Computed values

Formula, Symmetry, Case, Functional, Result
Ba₃MgSi₂, Ibam, -, r²SCAN, bulk over shear modulus 1.68; longitudinal sound speed 3.48 km/s; transverse sound speed 2.01 km/s; mean sound speed 2.23 km/s; Debye temperature 203 K; minimum lattice thermal conductivity 0.39 W/(m K)
Au₂F₈Hg, P4/mcc, conduction electrons, r²SCAN+SOC, Seebeck coefficient at 300 K (doping 1e+18 per cm³) -537 μV/K; Seebeck coefficient at 300 K (doping 1e+19 per cm³) -340 μV/K; Seebeck coefficient at 300 K (doping 1e+20 per cm³) -157 μV/K
Ag5Br4F, R3m, -, r²SCAN+rVV10, hole mass (in the ab plane) 1.3 m_e
InPt₆Sn, P4/mmm, -, r²SCAN, states at Fermi level with spin-orbit coupling 0.45 per eV per atom